{"compound": "Ag2Sr6N", "space_group": "P2_1/c", "method": "r²SCAN", "Sr 4d contribution to N(EF) in states per eV per Sr atom": 0.58, "Ag 4d contribution to N(EF) in states per eV per Ag atom": 0.021, "N 2p contribution to N(EF) in states per eV per N atom": 0.14}
{"compound": "Ca3AgRuO6", "space_group": "R-3c", "method": "r²SCAN", "maximum local moment m_max [μ_B]": 1.53, "saturation magnetization [T]": 0.00, "lowest energy among non-FM spin configurations, referenced to FM [meV per magnetic atom]": -24}
{"compound": "Mg2GeSiN4", "space_group": "Pmn2_1", "system": "N-site C (C_N), 4b (0.24, 0.81, 0.09)", "method": "DD-RSH-CAM", "acceptor ionization energy (0/-) [eV]": 2.41, "charge-state transition level (0/-) under the CBM [eV]": 2.41}
{"compound": "InAg8 (0 0 1) surface", "space_group": "I4/mmm", "system": "slab thickness = 6.2 Å", "method": "GGA-PBEsol", "surface energy per unit area [J/m2]": 1.1}
{"compound": "Ag7Nb(SO4)6", "space_group": "R-3", "method": "r²SCAN", "principal component of the electric field gradient at the niobium site [×10²¹ V/m²]": -1.82, "electric field gradient asymmetry η at the niobium nucleus": 0.00, "size of the Nb NMR quadrupolar coupling CQ [MHz]": 14.1, "highest Nb NQR frequency [MHz]": 2.35, "principal component of the electric field gradient at the sulfur site [×10²¹ V/m²]": 5.38, "electric field gradient asymmetry η at the sulfur nucleus": 0.17}
{"compound": "Co2Si(100) with a TiW(100) [bcc (100)] overlayer", "method": "r2SCAN+rVV10", "work per unit area to separate the interface into two free surfaces [J/m2]": 5.84, "shortest nearest-neighbour distance across the interface [Å]": 2.23, "contact potential difference [eV]": -0.26}
{"compound": "NbTa (1 1 1) surface", "space_group": "Cmmm", "method": "r²SCAN", "surface energy per unit area [J/m2]": 2.4}
{"compound": "AlCu2Ag", "space_group": "Pmm2", "method": "PET-OMat-S (machine-learned potential)", "mean atomic volume [Å³/atom]": 14}
{"compound": "shandite-type SnInCo3S2", "system": "Sn vacancy (V_Sn), at the allowed chemical potentials that minimize its formation energy", "method": "r2SCAN with HSE06 band edges", "formation energy in the +1 charge state with the Fermi level at the valence band maximum [eV]": 2.30, "formation energy in the 0 charge state with the Fermi level at the valence band maximum [eV]": 2.65, "formation energy in the -1 charge state with the Fermi level at the valence band maximum [eV]": 3.05, "formation energy in the -3 charge state with the Fermi level at the valence band maximum [eV]": 4.77, "formation energy in the -4 charge state with the Fermi level at the valence band maximum [eV]": 5.68}
{"compound": "ZrFeSb", "space_group": "P63mc", "system": "(11-20) surface, 4.3 Å film", "method": "MACE-MPA-0 (machine-learned potential)", "surface energy per unit area [J/m2]": 1.3}
{"compound": "CuSCN", "space_group": "P63mc", "method": "r²SCAN", "bulk modulus [GPa]": 53}
{"compound": "TbPmS3", "space_group": "Pnma", "method": "r²SCAN", "me* [m_e]": 0.40}
{"compound": "ZnTl2SiTe4 (1 0 0) surface", "space_group": "I-42m", "system": "slab thickness = 12.5 Å", "method": "DFT-LDA", "calculated VBM–CBM gap [eV]": 0.6}
{"compound": "Ir2YO6", "space_group": "P-31m", "method": "r²SCAN", "bulk modulus [GPa]": 165}
{"compound": "La5AgTe4", "space_group": "Immm", "method": "r2SCAN+rVV10", "shear modulus [GPa]": 25.4, "E-modulus [GPa]": 66.5, "Poisson's ratio ν": 0.31, "calculated density [g cm⁻³]": 6.56, "K [GPa]": 57.7, "universal anisotropy index A^U": 3.3}
{"compound": "Hf2Co3Zn", "space_group": "R-3m", "method": "r2SCAN+SOC", "spin-only magnetisation [T]": 0.44}
{"compound": "Sc3Co2NiSn3", "space_group": "P-62m", "method": "r²SCAN", "logarithmic volume derivative of the magnetic moment": 2.03, "K [GPa]": 109}
{"compound": "Ni4Mn2NbTa", "space_group": "P4/mmm", "system": "(1+1) SL", "method": "MS-B86bl", "calculated VBM–CBM gap [eV]": 0.0}
{"compound": "InAgTeS", "space_group": "Cc", "system": "In-site Sn (Sn_In)", "method": "DD-RSH-CAM", "charge-state transition level (+/0) referenced to the VBM [eV]": 1.36, "donor ionization energy (+/0) [eV]": 0.08, "acceptor ionization energy (0/-) [eV]": 1.39, "charge-state transition level (0/-) under the CBM [eV]": 0.05}
{"compound": "BiRuSe", "space_group": "P21/c", "system": "N on Se's site", "method": "r2SCAN with HSE06 band edges", "charge-state transition level (+/0) referenced to the VBM [eV]": 0.58, "donor ionization energy (+/0) [eV]": 0.36, "acceptor ionization energy (0/-) [eV]": 0.65, "charge-state transition level (0/-) under the CBM [eV]": 0.29}
{"compound": "LiYS2", "space_group": "I41/amd", "method": "HSE", "lattice constant a [Å]": 5.409, "c-axis lattice parameter [Å]": 11.16, "calculated density [g cm⁻³]": 3.256, "mean nearest-neighbour distance [Å]": 2.705}
{"compound": "YCaCsCl6", "space_group": "P312", "method": "r2SCAN+rVV10", "energy above hull (E_hull) [meV per atom]": 38, "cohesive energy [eV per atom]": 4.36, "calculated density [g cm⁻³]": 2.49}
{"compound": "Sn4TiO10", "space_group": "P4_2/mnm", "method": "HSE", "magnetization M [μB per atom]": 0.0}
{"compound": "LaRu2SnP", "space_group": "P4/nmm", "method": "HSE", "calculated VBM–CBM gap [eV]": 0.0}